Computed values

MgScO(BO3) (Pmc21) / r²SCAN / volume: 10.2 Å³/atom
CaCe2N4Th (I4/mmm) / r²SCAN / density: 7.59 g/cm³ / energy above competing phases: 34 meV/atom / cohesive energy: 6.03 eV/atom / states at Fermi level: 0.68 per eV per atom
(1 0 -1)-oriented Eu4N4Zr surface (C2/c) / r²SCAN / work function: 2.29 eV
S4V5 (I4/m), neutral vanadium vacancy, Wyckoff site 8h, x = 0.3, y = 0.38, z = 0, vanadium-rich growth / r²SCAN / formation energy: 0.97 eV
F3Sb (Ama2) / r2SCAN+rVV10 shifted to the HSE06 gap / onset of direct absorption at 1 per μm: 6.35 eV / calculated onset above band gap: 0.50 eV / onset of direct absorption at 10 per μm: 6.36 eV / direct absorption at 589 nm: 0.00 per μm / efficiency of an ideal solar cell 0.5 μm thick by direct absorption: 0.0 %
Sm2MoO6 (C2/c) / r²SCAN / nearest neighbours (Mo–O): 1.79 Å / nearest neighbours (Sm–O): 2.23 Å
quartz-type GeO2, silicon–silicon defect pair (Si(Ge)–Si(Ge)) / PBE0 / binding energy (positive if they attract) (Si_Ge(0) + Si_Ge(0) → Si_Ge–Si_Ge(0)): 0.00 eV
(1 0 1)-oriented Ir2S4Zn surface (Pnma) / r²SCAN / surface ionization energy: 4.97 eV